Calculated properties

triclinic C₁₆H₁₈NPS₂ (P-1) by r2SCAN+rVV10 -> m_h at 12° to [100] 5.1 mₑ, hole effective mass at 15 degrees from the direction perpendicular to the ab plane 14 mₑ, effective hole mass at 9 degrees from the direction perpendicular to the a–c plane 27 mₑ
monoclinic AuHgRbS₂ (P2/c) by r2SCAN+rVV10 -> hole eff. mass (b direction) 0.66 mₑ, hole mass 4° off the bc-plane normal 0.76 mₑ, valence-band hole effective mass at an angle of 4° to c 1.4 mₑ
monoclinic AlCuBa₂F₉ (P2₁) by r²SCAN -> hole eff. mass (b direction) 13 mₑ, valence-band hole effective mass at an angle of 6° to c 13 mₑ, hole mass 6° off the bc-plane normal 40 mₑ
orthorhombic VAg₂Cl₅ (Imm2) by r2SCAN+U+rVV10 -> hole eff. mass (b direction) 3.8 mₑ, hole effective mass along the a axis 7.0 mₑ, c-axis hole effective mass 11 mₑ